Simulation summary

Q: What does PBEsol+DMFT give for Ag<sub>3</sub>Co<sub>4</sub>Ru (P1)?
A: The coefficient of the T-linear term in the electronic heat capacity is 124.32 mJ/(mol K²).

Q: What does PBEsol+DMFT give for GaRh<sub>3</sub>CaGe (P-6m2)?
A: The coefficient of the T-linear term in the electronic heat capacity is 6.696 mJ/(mol K²).

Task: estimate the PBEsol+DMFT result for hexagonal Ni<sub>3</sub>N (under uniaxial strain of -1% in the [11-20] direction).
Answer: coefficient of the T-linear term in the electronic heat capacity 8.052 mJ/(mol K²)

Task: estimate the PBEsol+DMFT result for AlNb<sub>2</sub>ZrC<sub>2</sub> (P6<sub>3</sub>/mmc).
Answer: coefficient of the T-linear term in the electronic heat capacity 4.014 mJ/(mol K²)

Task: estimate the PBEsol+DMFT result for A15 V<sub>3</sub>Ge (under uniaxial strain of -2.4% in the [110] direction).
Answer: coefficient of the T-linear term in the electronic heat capacity 19.168 mJ/(mol K²)
In experiments on unstrained V3Ge (Pm-3n), the Sommerfeld coefficient is 30 mJ/(mol K²).

Task: estimate the PBEsol+DMFT result for RuLa<sub>3</sub>Si (Pm-3m).
Answer: coefficient of the T-linear term in the electronic heat capacity 6.750 mJ/(mol K²)

Q: What does PBEsol+DMFT give for beta-MoGe<sub>2</sub> (I4/mmm)?
A: The coefficient of the T-linear term in the electronic heat capacity is 1.311 mJ/(mol K²).

Q: What does PBEsol+DMFT give for ordered Hf<sub>0.75</sub>Ti<sub>0.25</sub>N (I4/mmm)?
A: The coefficient of the T-linear term in the electronic heat capacity is 1.864 mJ/(mol K²).

Q: What does PBEsol+DMFT give for Ga<sub>2</sub>Co<sub>3</sub>Sr (P6/mmm) (in the SrIr<sub>3</sub>Ga<sub>2</sub> lattice)?
A: The coefficient of the T-linear term in the electronic heat capacity is 94.62 mJ/(mol K²).

Q: What does PBEsol+DMFT give for PdTiZr (P4/nmm)?
A: The coefficient of the T-linear term in the electronic heat capacity is 7.890 mJ/(mol K²).

Task: estimate the PBEsol+DMFT result for Al<sub>5</sub>Cu<sub>3</sub>Ru (I-4m2).
Answer: coefficient of the T-linear term in the electronic heat capacity 12.294 mJ/(mol K²)

Task: estimate the PBEsol+DMFT result for TiTa<sub>2</sub>Si<sub>3</sub>C<sub>6</sub> (P3m1).
Answer: coefficient of the T-linear term in the electronic heat capacity 14.89 mJ/(mol K²)

Task: estimate the PBEsol+DMFT result for Mn<sub>2</sub>LaSiGeC (P4mm).
Answer: coefficient of the T-linear term in the electronic heat capacity 55.902 mJ/(mol K²)

Task: estimate the PBEsol+DMFT result for BiVNb<sub>2</sub> (P4/mmm).
Answer: coefficient of the T-linear term in the electronic heat capacity 8.488 mJ/(mol K²)

Task: estimate the PBEsol+DMFT result for Ag<sub>2</sub>Co<sub>5</sub>Ir (Amm2).
Answer: coefficient of the T-linear term in the electronic heat capacity 322.48 mJ/(mol K²)

Q: What does PBEsol+DMFT give for CaLaPt2Ni6B2 (P6/mmm)?
A: The coefficient of the T-linear term in the electronic heat capacity is 10.24 mJ/(mol K²).